Simulation summary

## Y2VMnC3 (space group Cm, #8)
r2SCAN meta-GGA results
cell volume per atom: 14.0 Å^3/atom

## eta-AuSn4 (space group Ccce)
r2SCAN meta-GGA results
root-mean-square displacement of Au along one axis at 0 K: 0.040 angstrom
root-mean-square displacement of Sn along one axis at 0 K: 0.046 angstrom